{"formula": "zincblende mercury selenide", "xc": "SCAN", "unit cell volume (8 atoms) [Å³]": 233.2, "volume per atom [Å³]": 29.15}
{"formula": "KNaO6At2", "sg": "R3", "xc": "PBEsol", "conventional cell volume (hexagonal axes) [Å³]": 468.5, "number of formula units Z": 3, "volume per atom [Å³]": 15.62}
{"formula": "lutetium yttrium oxide (Lu3YO6)", "sg": "C2/m", "xc": "r²SCAN+rVV10", "cell volume V [Å³]": 519.2, "number of formula units Z": 4, "volume per atom [Å³]": 12.98}
{"formula": "Li2PdGa", "sg": "F-43m", "xc": "LDA", "unit cell volume (Z = 4) [Å³]": 210.4}
{"formula": "iron gallium telluride (FeGa2Te5)", "sg": "P2_1/c", "xc": "r²SCAN+rVV10", "unit cell volume (64 atoms) [Å³]": 1914}
{"formula": "Cu2BiSbS2F4", "sg": "Amm2", "xc": "HSE06", "cell volume V [Å³]": 359.4, "number of atoms in the cell": 20}
{"formula": "Ta2Au3 intermetallic", "sg": "I4/mmm", "xc": "r2SCAN", "unit cell volume [Å³]": 174.1, "number of atoms in the cell": 10}
{"formula": "copper zirconium phosphide (CuZrP2)", "sg": "P4/nmm", "xc": "HSE06", "conventional cell volume (8 atoms) [Å³]": 119.9}
{"formula": "Zr4C2SbS", "sg": "P-6m2", "xc": "PBEsol", "unit cell volume (Z = 1) [Å³]": 130.0}
{"formula": "Ga3AlInBi3Sb2", "sg": "P1", "xc": "PBEsol", "volume of the conventional unit cell [Å³]": 315.8, "number of formula units Z": 1}
{"formula": "titanium tin arsenide (Ti6Sn2As)", "sg": "P-62m", "xc": "PET-MAD-S 1.6 (machine-learned potential)", "conventional cell volume (Z = 1) [Å³]": 161.4, "volume per atom [Å³]": 17.93}
{"formula": "RbTl2F7", "sg": "Cmmm", "xc": "HSE06", "unit cell volume [Å³]": 340.0, "number of atoms in the cell": 20}
{"formula": "Li2Nb2Se3S", "sg": "P3m1", "xc": "MACE-MPA-0 (machine-learned potential)", "unit cell volume [Å³]": 142.8, "number of formula units Z": 1, "volume per atom [Å³]": 17.85}
{"formula": "platinum palladium silicide (PtPdSi)", "sg": "F-43m", "xc": "PBEsol", "cell volume V (12 atoms) [Å³]": 200.4}
{"formula": "rubidium tin oxide (Rb2Sn3O7)", "sg": "Pnma", "xc": "HSE06", "unit cell volume [Å³]": 710.9, "number of atoms in the cell": 48}
{"formula": "magnesium mercury zinc telluride (Mg2HgZnTe4)", "sg": "P3m1", "xc": "PBEsol", "unit cell volume [Å³]": 258.8, "number of formula units Z": 1}
{"formula": "Th2FeAl4Ge2", "sg": "I4/mmm", "xc": "r2SCAN", "cell volume V [Å³]": 358.6, "number of atoms in the cell": 18}
{"formula": "Y2Sc2CAs2", "sg": "I4/mmm", "xc": "PET-OMAD-S (machine-learned potential)", "cell volume V [Å³]": 275.2, "number of formula units Z": 2, "volume per atom [Å³]": 19.65}
{"formula": "MgNa2SiSe4", "sg": "I-42m", "xc": "PBEsol", "unit cell volume (Z = 2) [Å³]": 435.5}
{"formula": "thallium cadmium mercury selenide (Tl4CdHgSe4)", "sg": "P2/m", "xc": "PET-MAD-S 1.6 (machine-learned potential)", "volume of the unit cell (10 atoms) [Å³]": 309.2, "volume per atom [Å³]": 30.92}
{"formula": "potassium sodium copper arsenide (KNaCuAs)", "sg": "Ama2", "xc": "HSE06", "volume of the conventional unit cell [Å³]": 401.7, "number of atoms in the cell": 16}
{"formula": "AgInGa4S4Se4", "sg": "P-42m", "xc": "PBEsol", "unit cell volume (14 atoms) [Å³]": 326.9, "volume per atom [Å³]": 23.35}
{"formula": "alpha-Ti", "sg": "P63/mmc", "xc": "LDA", "unit cell volume [Å³]": 32.35, "number of atoms in the cell": 2}
{"formula": "indium tantalum oxide (InTaO3)", "sg": "R-3", "xc": "r2SCAN", "volume of the conventional unit cell (hexagonal axes, Z = 6) [Å³]": 528.3}
{"formula": "Cd4SnSiO8", "sg": "C2/m", "xc": "SevenNet-0 (machine-learned potential)", "volume of the unit cell [Å³]": 378.8, "number of atoms in the cell": 28}
{"formula": "silver scandium indium telluride (Ag3ScIn2Te6)", "sg": "C2", "xc": "r²SCAN0", "volume of the conventional unit cell (24 atoms) [Å³]": 809.8, "volume per atom [Å³]": 33.74}
{"formula": "TaNi2Ga intermetallic", "sg": "P4/mmm", "xc": "r2SCAN", "volume of the unit cell [Å³]": 51.70, "number of atoms in the cell": 4, "volume per atom [Å³]": 12.92}
{"formula": "rubidium mercury chloride (Rb3Hg2Cl7)", "sg": "I4/mmm", "xc": "HSEsol", "cell volume V (24 atoms) [Å³]": 723.8, "volume per atom [Å³]": 30.16}
{"formula": "AsTlF6", "sg": "R-3", "xc": "r2SCAN", "cell volume V (hexagonal axes, 24 atoms) [Å³]": 362.5, "volume per atom [Å³]": 15.10}
{"formula": "Cs2Co2O5", "sg": "I213", "xc": "r²SCAN+U", "cell volume (Z = 4) [Å³]": 721.8, "volume per atom [Å³]": 20.05}
{"formula": "zirconium niobium oxide (ZrNb3O6)", "sg": "R-3", "xc": "PBEsol", "conventional cell volume (hexagonal axes, Z = 6) [Å³]": 828.2}
{"formula": "yttrium gallium chloride (YGaCl6)", "sg": "R-3", "xc": "PBEsol", "cell volume (hexagonal axes) [Å³]": 571.8, "number of formula units Z": 3, "volume per atom [Å³]": 23.83}